Crystal & Symmetry & Method & Remark & Result \\
\hline
Pb2HfRuO6 & I4mm & DFT (PBE) & another spin order may be lower & magnetic moment per formula unit 2.00 μB \\
intermetallic MgEr$_{2}$ & I4/mmm & WC & another spin order may be lower & magnetic moment 4.56 μB/formula unit \\
potassium sodium lithium oxide KNaLi$_{2}$O$_{2}$ & P4/nmm & r2SCAN meta-GGA & - & net moment 0.00 μB/formula unit \\
intermetallic Ca$_{13}$Ni$_{6}$ & Im$\bar{3}$ & r2SCAN meta-GGA & - & magnetic moment per formula unit 2.58 μB \\
LiVPO5 & Aem2 & PBE+U & another spin order may be lower & magnetic moment 1.00 μB per formula unit \\
ThCr2Si2-type Co$_{2}$SrSi$_{2}$ & - & r2SCAN meta-GGA & - & total spin moment per formula unit 0.00 μB \\
vanadium manganese boride VMnB & P$\bar{6}$2m & r2SCAN meta-GGA & - & net moment per formula unit 0.00 μB \\
intermetallic TiFe$_{3}$ & Pm$\bar{3}$m & DFT (PBEsol) & - & total spin moment 3.8 μB/formula unit \\